First-principles data

Experimentally, PtS2 (P-3m1) has a density of 7.85 g/cm³ (300 K) and a heat capacity of 65.9 J/(mol K) (298.15 K). According to r²SCAN+rVV10, 1T-PtS2 has a density at 300 K of 7.59 g/cm³, a static bulk modulus of 24 GPa, a bulk modulus at 0 K of 23 GPa, a bulk modulus at 300 K of 21 GPa, a heat capacity at constant pressure at 300 K of 65.7 J/(mol K) and a specific heat at 300 K of 0.253 J/(g K).